DFT results

Cu2BeO3 [I-4m2] | r²SCAN+U | average altermagnetic (AM) splitting of opposite-spin bands 0.367 eV